Q: What does rigid-ion Morse (force field) give for CaZn3O4 in P-43m, No. 215?
A: The K0 is 124 GPa.

Q: What does r²SCAN give for La3CrC3 in Cmcm, No. 63?
A: The centroid of the occupied C 2p PDOS (EF = 0) is -2.34 eV.

Task: estimate the r²SCAN result for Cd4OF6 in P42/nmc, No. 137.
Answer: distance to the convex hull 0.0 meV atom⁻¹, cohesive energy of the solid 3.40 eV per atom and ρ_calc 6.31 g/cm3

Q: What does r²SCAN give for CeHf7O16 in P-1, No. 2 (at a temperature of 300 K)?
A: The κL is 5.0 W/(m·K), the isotopically pure lattice thermal conductivity is 5.0 W/(m·K), the κL at 100 nm grain size is 3.8 W/(m·K), the lattice thermal diffusivity is 1.9 mm²/s, the CV per unit volume is 2.67 MJ/(m³ K) and the heat-capacity-weighted mean anharmonic linewidth relative to frequency (%) is 1.9.

Q: What does r2SCAN+U give for La2CoCrO6 in P21/c, No. 14?
A: The Co quadrupolar coupling constant CQ (absolute value) is 20.7 MHz, the highest nuclear quadrupole resonance frequency of cobalt is 4.42 MHz, the Vzz at the Cr nucleus is -0.21 ×10²¹ V/m², the electric field gradient asymmetry η at the chromium nucleus is 1, the Cr quadrupolar coupling constant CQ (absolute value) is 0.752 MHz and the highest nuclear quadrupole resonance frequency of chromium is 0.434 MHz.

Q: What does r2SCAN+rVV10 give for Rb4Mg3Cl10 in I4/mmm?
A: The splitting of the top two valence bands is 0.00 eV.

Q: What does r²SCAN give for triclinic CaGe2O5 (ε_biax = +2% in the (010) plane)?
A: The strain-induced change in total energy is 7.527 meV atom⁻¹ and the average in-plane stress (tensile positive) is 5.536 GPa.

Q: What does r²SCAN give for NaTiNbSe4 in Cm, No. 8?
A: The magnetic moment is 0.0 μB per atom.

Q: What does r²SCAN give for Sc2In2S in R-3m, No. 166?
A: The product of resistivity and electron mean free path along the least favourable axis is 24.5 ×10⁻¹⁶ Ω m².

Task: estimate the r2SCAN+U result for MgFeGaO4 in Imma.
Answer: formation energy from the elements -2.3 eV per atom

Q: What does r²SCAN give for Ba4InTaO8 in Cmmm, No. 65 (at a temperature of 600 K)?
A: The percentage ratio of third-order to harmonic forces under classical thermal sampling is 23, the 4ph percentage of the scattering rate of heat-carrying modes is 22 and the Wigner coherence term as a percentage of total κL is 28.

Task: estimate the r²SCAN result for BeGeN2 in Pna21 (at 300 K).
Answer: percentage ratio of third-order to harmonic forces under classical thermal sampling 12, 4ph percentage of the scattering rate of heat-carrying modes 1 and Wigner coherence term as a percentage of total κL 0.00

Q: What does HSE06 + spin-orbit coupling give for electron carriers in Ge8Te7Se in R3m, No. 160?
A: The Seebeck coefficient α for a doping density of 1e+18/cm³ at 900 K is 25 μV/K, the Seebeck coefficient α for a doping density of 1e+19/cm³ at 900 K is -312 μV/K, the Seebeck coefficient α for a doping density of 1e+20/cm³ at 900 K is -234 μV/K and the Seebeck coefficient α for a doping density of 1e+21/cm³ at 900 K is -143 μV/K.

Q: What does r2SCAN with HSE06 band edges give for a Sb atom occupying a Ge lattice site in zirconium orthogermanate (ZrGeO4) in I41/a, No. 88 (remark: further charges may be stable)?
A: The emission linewidth at room temperature for hole capture by the -1 charge state is 0.70 eV.

Task: estimate the r2SCAN+rVV10 result for In2SiS3 in P-1, No. 2.
Answer: Vzz at the Si nucleus -2.25 ×10²¹ V/m² and electric field gradient asymmetry η at the silicon nucleus 0.96

Q: What does r2SCAN+rVV10 give for Cs2BaThS4 in P2/m, No. 10?
A: The cV(298 K) is 0.250 kJ/(kg K).

Task: estimate the the RPA on the volume (on r2SCAN's orbitals) result for Ag2InGaTe4 in I-4, No. 82.
Answer: RPA equilibrium volume 31.73 Å^3/atom

Q: What does r²SCAN give for InAl5As5Sb in Cm, No. 8 (+1.6% axial strain along [010] at fixed cross-section)?
A: The strain-induced change in total energy is 2.458 meV atom⁻¹ and the σ (uniaxial, tension positive) is 1.974 GPa.

Q: What does HSE06 give for V3Zn in Cmmm, No. 65 (remark: without LO-TO splitting)?
A: The top zone-centre optical mode is 241 1/cm.

Q: What does r²SCAN give for the (111) surface of ZrIr in Pm-3m (ending in half a plane of Ir over Zr)?
A: The work function φ is 3.8 eV.

Task: estimate the r²SCAN result for TaRuRhCu in F-43m.
Answer: average volume per atom 14 Å^3/atom

Q: What does r²SCAN give for Li2Tl2PuS4 in C2/m, No. 12?
A: The per-atom electron population of the occupied S(3p) states is 4.7 and the normalized first moment of the occupied S 3p projected density of states about the VBM is -2.02 eV.

Q: What does r²SCAN give for Sn6S2OTe3 in C2/m, No. 12?
A: The ρ_calc is 6.171 g/cm3, the mean nearest-neighbor separation is 2.797 Å, the lattice parameter a is 7.318 Å, the unit-cell parameter b is 12.76 Å, the lattice parameter c is 7.232 Å and the β (conventional cell) is 110.5 °.

Q: What does r2SCAN+rVV10 shifted to the HSE06 gap give for C14H15NO4 in C2/c, No. 15?
A: The n (E ∥ b, λ = 589 nm) is 1.57, the refractive index at 589 nm at 38° to the c axis is 1.85 and the principal refractive index at 589 nm (42° from a) is 1.96.